Simulation summary

1. ZnAl4ON4 (space group R3m): r2SCAN, harmonic, at constant volume constant-volume heat capacity at 298 K (r2SCAN, harmonic approximation) 158 J/(mol K)
2. rock-salt BaO (space group Fm-3m, no. 225): r2SCAN, harmonic, at constant volume constant-volume heat capacity at 298 K (r2SCAN, harmonic approximation) 47.0 J/(mol K); vs measured: heat capacity = 47.3 J/(mol K) (298.15 K)
3. Ga2SiS (space group I-42d, no. 122): r2SCAN, harmonic, at constant volume constant-volume heat capacity at 298 K (r2SCAN, harmonic approximation) 88.8 J/(mol K)
4. Ho2Pt2O7 (space group Fd-3m), element: Ho: r2SCAN, harmonic, at constant volume constant-volume heat capacity at 298 K (r2SCAN, harmonic approximation) 205 J/(mol K)
5. AgBiCl4 (space group P2/c, no. 13): r2SCAN, harmonic, at constant volume constant-volume heat capacity at 298 K (r2SCAN, harmonic approximation) 144.6 J/(mol K)
6. Zr3AlC2 MAX phase: r2SCAN, harmonic, at constant volume constant-volume heat capacity at 298 K (r2SCAN, harmonic approximation) 120.6 J/(mol K)
7. Ta3Co3GaSiAs (space group C222, no. 21): r2SCAN, harmonic, at constant volume constant-volume heat capacity at 298 K (r2SCAN, harmonic approximation) 202.5 J/(mol K)
8. α-P3N5 (space group C2/c): r2SCAN, harmonic, at constant volume constant-volume heat capacity at 298 K (r2SCAN, harmonic approximation) 107.2 J/(mol K); vs measured: P3N5 (phase not stated): heat capacity = 36 cal/(mol K) (298 K)
9. Be3N2 (space group R-3c, no. 167): r2SCAN, harmonic, at constant volume constant-volume heat capacity at 298 K (r2SCAN, harmonic approximation) 68.5 J/(mol K); vs measured: Be3N2 (Ia-3): heat capacity = 15.38 cal/(mol K)
10. HgAsF4 (space group P-1): r2SCAN+rVV10, harmonic, at constant volume constant-volume heat capacity at 298 K (r2SCAN, harmonic approximation) 129.0 J/(mol K)
11. Ni3GaTe2 (space group P63/mmc): r2SCAN+rVV10, harmonic, at constant volume constant-volume heat capacity at 298 K (r2SCAN, harmonic approximation) 141.0 J/(mol K)
12. Ni3Si (space group Pm-3m, no. 221), element: Ni: r2SCAN, harmonic, at constant volume constant-volume heat capacity at 298 K (r2SCAN, harmonic approximation) 89.2 J/(mol K)